Computed values

Crystal	Space group	System	Theory	Result
K2SrMnF6	P2_1/c, monoclinic	-	r²SCAN+U	average Bader charge of K 0.89 e; average Bader charge of Sr 1.69 e; average Bader charge of Mn 1.64 e; average Bader charge of F -0.85 e
BaGdAgS3	Cmcm, orthorhombic	600 K	r²SCAN+rVV10	50% quantile of the κL-weighted phonon frequency distribution for a 100 nm grain size 51 cm⁻¹; 90% quantile of the κL-weighted phonon frequency distribution for a 100 nm grain size 117 cm⁻¹